Au3Ba2Ga4Pt (P-4m2); r2SCAN; interband ε2 (3 eV) 6.1; interband ε2 (5 eV) 6.2
Cs2RbRhF6 (R-3); LDA; mean electronic relative permittivity 2.674; long-wavelength refractive index (mean over directions) 1.635; birefringence (extraordinary less ordinary index) 0.000
CeN4NpRb2 (P2/m); r2SCAN shifted to the HSE06 gap; computed onset above band gap 0.27 eV; onset of direct absorption at 10 per μm 2.99 eV; direct absorption at 589 nm 0.00 per μm; efficiency of an ideal solar cell 0.5 μm thick by direct absorption 11.5 %
Br2S2Zr (C2/m); r2SCAN+D3(BJ); lowest optical phonon at the zone centre (negative if imaginary) 63.13 cm⁻¹